First-principles data

r²SCAN gives Ag2La3Mg4 in P-62m a net moment of 0.00 μB/formula unit.

PBE predicts that HfO7Ta2 in C2/c has a net moment of 0.00 μB/formula unit.

LAK predicts that CoAg in Cmmm (remark: another spin order may be lower) has a net moment of 1.89 μB/formula unit.

r²SCAN gives CdGa2N4Si in R-3 a net moment of 0.00 μB/formula unit.

r²SCAN predicts that S2Se2SnV in P3m1 (remark: another spin order may be lower) has a net moment of 1.03 μB/formula unit.

r²SCAN predicts that BaPTe3 in P21/c has a net moment of 0.00 μB/formula unit.

r²SCAN predicts that BFe3Mn in Cmcm has a net moment of 9.88 μB/formula unit.

r²SCAN predicts that Fe6HgMn in P4/nmm (remark: the magnetic order is undecided) has a net moment of 19.80 μB/formula unit.

r²SCAN gives Rh3MnAs4 in Pm (remark: other calculations of this phase find no net moment) a net moment of 3.16 μB/formula unit.

r²SCAN+rVV10 predicts that AsCd3I3 in Amm2 has a net moment of 0.00 μB/formula unit.

r²SCAN gives AuIn2Ni in Fm-3m a net moment of 0.00 μB/formula unit.

mBEEF gives Br6FeNaRb2 in Fm-3m (remark: not the ground state) a net moment of 5.0 μB/formula unit.

MS-PBEl gives CoFe4Mn4 in I4/mmm (remark: another spin order may be lower) a net moment of 15.30 μB/formula unit.

r²SCAN predicts that Mo2AlSi3 in P4mm has a net moment of 0.00 μB/formula unit.

r²SCAN gives CCa3Se in P63mc a net moment of 0.00 μB/formula unit.

optB86b-vdW predicts that AlCOSc in P63mc has a net moment of 0.00 μB/formula unit.

PBEsol predicts that FeNi4PdSb in P4/mmm has a net moment of 0.00 μB/formula unit.

r²SCAN gives N3Y2Zr in P-3m1 a net moment of 0.00 μB/formula unit.

r²SCANh predicts that Ca2(SO3)(SO4) in P-1 has a net moment of 0.00 μB/formula unit.

HSE06 gives Cl4I2LaY in Amm2 a net moment of 0.00 μB/formula unit.

r²SCAN+rVV10 predicts that Lu4Pd3 in I4/mmm has a net moment of 0.00 μB/formula unit.

PBEsol+SOC gives Co5CrMo2 in Cmmm (remark: another spin order may be lower) a net moment of 1.20 μB/formula unit.

r²SCAN+U predicts that Mo2O12Y5 in P21/m has a net moment of 0.00 μB/formula unit.

r²SCAN+D3(BJ) predicts that OsHBr4Cl2 in P-1 (remark: another spin order may be lower) has a net moment of 3.00 μB/formula unit.